{"formula": "Cr4GeAsN2", "sg": "P-6m2", "xc": "r2SCAN", "field gradient Vzz (Ge) [×10²¹ V/m²]": -16.7, "field gradient's asymmetry (Ge)": 0.00, "quadrupole coupling size (Ge) [MHz]": 79.0, "highest NQR line (Ge) [MHz]": 13.2, "field gradient Vzz (As) [×10²¹ V/m²]": -7.51, "field gradient's asymmetry (As)": 0.00}